Computed values

Task: estimate the PBEsol, with HSE06's band energies result for Sb4 Se3 Te3 (P2_1/m).
Answer: hole transport lifetime τ_tr 19 fs, full-matrix-element hole mobility along the axis where it is largest 100 cm²/Vs, abs(S) at n_h = 10¹⁸ cm⁻³ (same model) 460 μV/K, hole DOS effective mass from the HSE06 band structure 1.03 mₑ and weighted hole mobility μ(m*_DOS/m_e)^(3/2) 72 cm²/Vs